thallium neptunium bromide (TlNpBr$_{5}$) (space group C2/c, no. 15) by r2SCAN+U -> heat of formation -1.4 eV atom⁻¹
scandium platinum silicide (ScPtSi) (space group I4$_{1}$md, no. 109) by MACE-MPA-0 (machine-learned potential) -> heat of formation -1.0 eV atom⁻¹